First-principles data

## MoCrAl2Ge2 (C2), double counting: fixed, bands: pbesol, kelvin: 600
PBEsol+DMFT at 600 K with a fixed double counting results
share of the density of states projected onto magnetic ions at the poorer gap edge in dynamical mean-field theory (0 if there is no gap or a wide band sets it): 0.00 %

## Ti2MnGe (F-43m), double counting: fixed, bands: pbesol, kelvin: 600
PBEsol+DMFT at 600 K with a fixed double counting results
share of the density of states projected onto magnetic ions at the poorer gap edge in dynamical mean-field theory (0 if there is no gap or a wide band sets it): 0.00 %